Computed values

crystal & symmetry & method & formation energy [eV per atom] \\
\hline
Ca$_{3}$FeSi$_{2}$O$_{8}$ & #26 & r2SCAN+U & -3.1 \\
VFeCo$_{4}$B$_{8}$ & #12 & PET-OMat-S (machine-learned potential) & -0.4 \\
ScRuGe & P-62m & r2SCAN & -0.8 \\
La$_{3}$Ni$_{2}$In$_{3}$ & #12 & r2SCAN & -0.6 \\